Ti2TaMo3 (No. 156) by MACE-MPA-0 (machine-learned potential) => conventional cell volume 97.89 Å³, number of atoms in the cell 6
Cd3Te2Se (No. 9) by r2SCAN+rVV10 => cell volume 778.3 Å³, number of atoms in the cell 24, volume per atom 32.43 Å³